Simulation summary

Crystal & Symmetry & Case & Theory & Remark & Result \\
\hline
cubic W$_{2}$HfO$_{8}$ & P2$_{1}$3 & aluminum-for-hafnium substitution & r2SCAN with HSE06 band edges & further charges may be stable & transition level above valence band (0/-1) 1.76 eV; transition level below conduction band (0/-1) 3.68 eV \\
rhombohedral NbTaLi$_{2}$O$_{6}$ & R3 & - & r2SCAN & - & bulk modulus 125 GPa \\
SrIn2SnO6 & R-3 & +1% biaxial strain in the (0001) plane, other dimensions held & PBEsol & - & electron effective mass 0.32 electron masses \\
CoIr2Pd & R-3m & - & r2SCAN & - & electrons per atom (filled shells, Co 3d) 7.6; band centre from the Fermi level (filled shells, Co 3d) -2.91 eV; electrons per atom (filled shells, Ir 5d) 7.9; band centre from the Fermi level (filled shells, Ir 5d) -3.46 eV; electrons per atom (filled shells, Pd 4d) 9.2; band centre from the Fermi level (filled shells, Pd 4d) -3.10 eV \\
fluorite-type PtSn2 & Fm-3m & +2.4% biaxial strain in the (110) plane & PBEsol & without LO-TO splitting & highest zone-center phonon 144 cm⁻¹ \\
α-Al2O3 & R-3c & Y on Al's site, in the growth that favours it most & r2SCAN with HSE06 band edges & - & formation energy with Fermi level at valence band top (charge +1) 1.77 eV; formation energy with Fermi level at valence band top (charge 0) 2.97 eV; formation energy with Fermi level at valence band top (charge -1) 11.57 eV; formation energy with Fermi level at valence band top (charge -2) 19.80 eV \\
tetragonal TaRhSr$_{2}$O$_{6}$ & I4/m & interstitial oxygen, in the growth limit that most favours this defect & r2SCAN with HSE06 band edges & further charges may be stable & formation energy with Fermi level at valence band top (charge 0) 2.73 eV; formation energy with Fermi level at valence band top (charge -1) 4.33 eV; formation energy with Fermi level at valence band top (charge -2) 6.05 eV \\
hexagonal Mn$_{3}$Ti$_{2}$Ge & P6$_{3}$/mmc & (10$\bar{1}$0) surface & r2SCAN & - & surface energy 1.85 J/m² \\
tetragonal ordered SrGa$_{0.5}$Al$_{3.5}$ & P$\bar{4}$m2 & germanium-for-gallium substitution, on 1 of 4 sublattice sites & r2SCAN & - & density of states within about 0.4 eV of the Fermi level 0.238 states/eV per atom \\
Ra3Ta2VO9 & P-3m1 & - & r2SCAN+U & - & nearest neighbours (Ta–O) 1.94 Å; nearest neighbours (V–O) 2.18 Å; nearest neighbours (Ra–O) 2.92 Å \\
amorphous La55Si45 oxide & - & - & r2SCAN+rVV10 & a learned potential made the glass; this method failed its lab check; its conductivities tend to be low & Allen-Feldman thermal conductivity at 300 K 0.616 W/(m K); thermal diffusivity at 300 K 0.304 mm²/s \\
gamma-SeO$_{2}$ & - & - & r2SCAN+rVV10 & - & rms displacement along one axis at 298 K (Se) 0.108 Å; rms displacement along one axis at 298 K (O) 0.134 Å \\
SnGe3O8 & Immm & - & r2SCAN & - & electron Frohlich coupling 1.17; electron polaron binding 92 meV; electron polaron mass 0.30 m_e; hole Frohlich coupling 2.78; hole polaron binding 225 meV; hole polaron mass 2.6 m_e \\
Zn3CdO2S2 & C2 & +2% biaxial strain in the (001) plane & PBEsol & without LO-TO splitting & highest zone-center phonon 447 cm⁻¹ \\
monoclinic PtPdF$_{6}$ & P2$_{1}$/c & - & r2SCAN & - & mean Bader charge (Pd) 1.41 e; mean Bader charge (Pt) 2.05 e; mean Bader charge (F) -0.58 e \\
tetragonal ZnMnHf$_{2}$ & P4/mmm & - & r2SCAN & - & magnetic moment 0.00 μB per atom \\
orthorhombic GaLaSr$_{2}$Se$_{5}$ & Cmc2$_{1}$ & - & r2SCAN+rVV10 & - & quadrupole coupling size (Ga) 18.8 MHz; highest NQR line (Ga) 9.49 MHz \\
Sr2ZnBiP & P21/m & (100) surface, ending in P over Sr & r2SCAN+rVV10 & - & calculated gap at face 0.57 eV \\
glassy silicon aluminum oxide (Al/(Si+Al) = 0.19) & - & - & r2SCAN+rVV10 & a learned potential made the glass & mean Born charge (Al) 2.61 e; mean Born charge (O) -1.62 e; mean Born charge (Si) 3.20 e \\
cubic NbScSr$_{2}$O$_{6}$ & Fm$\bar{3}$m & in the unit cell of Ba$_{2}$ScNbO$_{6}$ & DD-r2SCANH & - & calculated smallest direct gap 4.892 eV \\
tetragonal Al$_{2}$ZnTa & P4/mmm & molybdenum-for-tantalum substitution, on 1 of 8 sublattice sites & LDA & - & density of states within about 0.4 eV of the Fermi level 0.477 states/eV per atom \\
monoclinic Ta$_{2}$La$_{5}$O$_{12}$ & C2/m & - & HSE06 & - & sizes of the largest moments within atomic spheres (Ta) 0.17 μB \\
Ca4ScGaAl2O10 & P21/c & (010) surface & r2SCAN & - & surface ionization energy 6.09 eV \\
CoRu7 & P-6m2 & (10-10) surface, ending in 2 Ru over 2 Ru and 2 Ru & r2SCAN & - & work function 4.72 eV \\
tetragonal ordered Mg$_{0.5}$Hg$_{0.5}$S & P$\bar{4}$m2 & external pressure of 1 GPa & GW (G0W0 from PBE) & - & calculated smallest direct gap 2.091 eV \\
orthorhombic PdCuO$_{3}$ & Cmc2$_{1}$ & - & r2SCAN & - & magnetisation 0.22 T; spin polarisation at Fermi level -99 % \\
stannite ZnCu$_{2}$SiS$_{4}$ & - & - & r2SCAN & - & formation energy -0.69 eV per atom \\
rhombohedral FeCrY$_{2}$ & R3m & - & r2SCAN & - & states at the Fermi level per eV per atom of its element (Y 4d) 0.91; states at the Fermi level per eV per atom of its element (Cr 3d) 0.59; states at the Fermi level per eV per atom of its element (Fe 3d) 0.63 \\
Sc4S & R-3m & - & r2SCAN & - & density 3.08 g/cm³; energy above competing phases 63 meV/atom; cohesive energy 4.60 eV/atom; states at Fermi level 0.71 per eV per atom \\
La2InSn5 & Pbam & - & r2SCAN & - & calculated band gap with spin-orbit coupling 0.00 eV \\
orthorhombic AgScSe$_{2}$O$_{6}$ & Pnma & - & r2SCAN & - & electrons per atom (filled shells, Ag 4d) 10; band centre from the valence band top (filled shells, Ag 4d) -0.88 eV; electrons per atom (filled shells, Sc 3d) 1.2; band centre from the valence band top (filled shells, Sc 3d) -3.51 eV; electrons per atom (filled shells, Se 4p) 2.1; band centre from the valence band top (filled shells, Se 4p) -5.02 eV \\
orthorhombic GaLiF$_{4}$ & Cmmm & - & PET-MAD-S 1.6 (machine-learned potential) & - & formation energy -3.02 eV per atom \\